Simulation summary

compound & symmetry & method & result \\
\hline
Hf8Si & I4/mmm & r²SCAN & average Bader charge of Hf 0.22 e; average Bader charge of Si -1.71 e \\
CaCu9Sn2 & P4/mbm & r²SCAN & maximum ρλ over the transport axes 23.6 ×10⁻¹⁶ Ω m² \\